Crystal, Symmetry, Method, Remark, Result
SrMg6P2, #123, r²SCAN, -, unit cell volume 201.6 Å³; number of formula units Z 1
B3O3F3, #167, r2SCAN+rVV10, -, "unit cell volume (hexagonal axes, 54 atoms) 665.8 Å³"
Cs5AgAs2, #166, r2SCAN+rVV10, -, unit cell volume (hexagonal axes) 939.4 Å³; number of atoms in the cell 24
Na2CoO3, #36, r2SCAN+rVV10, -, unit cell volume 330.5 Å³; number of formula units Z 4; volume per atom 13.77 Å³
AcGaO3, Pm-3m, r²SCAN, -, unit cell volume 61.35 Å³; number of atoms in the cell 5
La2Zn3P4, P21/m, r2SCAN+rVV10, -, unit cell volume 734.8 Å³; number of atoms in the cell 36
RuPSe, P21/c, r²SCAN, -, unit cell volume 196.9 Å³; number of formula units Z 4
LiNbIrIn, #216, BLYP, -, unit cell volume (16 atoms) 269.1 Å³; volume per atom 16.82 Å³
Ti4Ni3PtGe4, #215, LDA, -, unit cell volume (Z = 1) 178.5 Å³
Li3Sc, #221, r²SCAN, -, unit cell volume (4 atoms) 86.80 Å³; volume per atom 21.70 Å³
Ta2Pd, #139, EAM (force field), doubtful: it relaxed to a cell whose proportions differ from the given one's by over 8%, unit cell volume 101.3 Å³; number of formula units Z 2
Cs2Ir2Cu4P5, #139, PBEsol, -, unit cell volume 509.3 Å³; number of formula units Z 2; volume per atom 19.59 Å³
Ti6CrFe14AlSi6, #148, r²SCAN, -, unit cell volume (hexagonal axes) 944.2 Å³; number of atoms in the cell 84
Sc2Cu3RhSi4, #21, r²SCAN, -, unit cell volume (Z = 2) 295.4 Å³; volume per atom 14.77 Å³
SrLaZn2Si2, #164, WC, -, unit cell volume (Z = 1) 134.9 Å³
InGaS3, #8, PBE, -, unit cell volume (20 atoms) 441.9 Å³